[GFN1-xTB (tight binding)] NbWMo2Se8 (space group Pmm2), +1.6% biaxial strain in the (010) plane: DOS near EF (about ±0.4 eV) = 0.312 states/eV per atom, energy relative to the unstrained structure = 4.699 meV atom⁻¹, mean in-plane stress (negative in compression) = 2.338 GPa
[DFT-PBEsol] MgZn2-type BaMg2: DOS near EF (about ±0.4 eV) = 0.844 states/eV per atom, GH = 14.48 GPa, polycrystalline Young's modulus (Hill) = 35.95 GPa, C11 = 43.07 GPa, C12 = 14.72 GPa, C13 = 11.31 GPa
[DFT (LDA)] TiNbCN (space group P3m1), V substituting for Ti, 1 in 9: DOS near EF (about ±0.4 eV) = 0.339 states/eV per atom
[DFT-PBE] D022 NbAl3 (space group I4/mmm): DOS near EF (about ±0.4 eV) = 0.161 states/eV per atom